* IrMo2Rh (P4/mmm, No. 123): LDA (remark: doubtful: it includes the strain energy of another functional's geometry) ΔH_mix relative to MoIr (P4/mmm) and MoRh (P4/mmm) -2.793 meV per atom